crystal	space group	method	vib. entropy (50 K) [J/(mol K)]	vib. entropy (100 K) [J/(mol K)]	vib. entropy (200 K) [J/(mol K)]	vib. entropy (298 K) [J/(mol K)]	vib. entropy (600 K) [J/(mol K)]	vib. entropy (1000 K) [J/(mol K)]	measured
Co3Al2Si3O12	Ia-3d	r2SCAN+U	16	64	188	304	578	812	-
Ba4Te3Se	Pmmm	r2SCAN+rVV10	77.6	184.0	312.8	390.4	528.8	630.4	-
FeSc2VO6	P1	r2SCAN+U	6	32	105	173	323	445	-
NaZr2(PO4)3	R-3c	DFT (r2SCAN)	25	90	218	324	567	776	-
MnIn2Cr2S6	C2/m	DFT (r2SCAN)	29	103	242	340	524	662	-
MnGaNbO6	P42nm	r2SCAN+U	5.4	27.0	88.2	145.8	277.2	386.1	-
BiInO4	P2/c	DFT (r2SCAN)	10.2	35.4	86.4	129.0	220.2	294.0	-
Cu2InO4	I41/a	DFT (r2SCAN)	7.0	30.8	85.4	133.7	238.7	324.1	-
Cs3P6N11	P4132	DFT (r2SCAN)	44	108	224	326	580	806	-
Zn4B6O13	I-43m	DFT (r2SCAN)	9	53	161	269	550	807	-
La3NbO7	Pnma	DFT (r2SCAN)	24	76	179	263	434	570	-
Hf5Al2C3	R-3m	DFT (r2SCAN)	18	73	174	250	405	528	-
BaNd2O4	Pnma	DFT (r2SCAN)	18.2	58.8	133.0	190.4	303.1	390.6	-
Sn(NH2)2F2	C2/m	r2SCAN+rVV10	11.7	36.0	83.7	124.2	222.3	310.5	-
PtS2 (platinum disulphide)	R-3m	r2SCAN+rVV10	7.2	21.0	51.3	75.6	124.2	161.7	PtS2 (P-3m1): standard entropy = 74.68 J/(mol K) (298 K)
Cs4Au2BiSb	Amm2	r2SCAN+rVV10	147.2	264.0	396.0	474.4	613.6	715.2	-